Computed values

[MACE-MPA-0 (machine-learned potential)] monoclinic HgZn₂STe₂ (space group Cm, No. 8): unit cell volume (12 atoms) = 346.8 Å³